First-principles data

crystal	symmetry	theory	result
ordered Ga$_{0.5}$Al$_{0.5}$Sb$_{0.5}$As$_{0.5}$	R3m, No. 160	r2SCAN+rVV10	DOS-weighted average phonon frequency ω$_{av}$ 190 cm⁻¹; Debye temperature θ$_{D}$ from the average phonon frequency 365 K; maximum phonon gap 90 cm⁻¹; ZPVE 35.3 meV atom⁻¹; specific isochoric heat capacity c$_{v}$ at T = 298 K 0.312 J/g·K
Au$_{2}$O$_{3}$Se$_{3}$S	P-1, No. 2	r2SCAN+rVV10	formation energy -0.4 eV/atom
Hg$_{3}$SnTe$_{2}$F$_{6}$	P-3m1, No. 164	r2SCAN+rVV10	computed direct band gap 3.05 eV; computed SOC-corrected band gap 2.68 eV
V$_{3}$C$_{2}$	P2$_{1}$/m, No. 11	r2SCAN	L* value 79; a* value -1; CIE b* 7; CIELAB chroma C* 7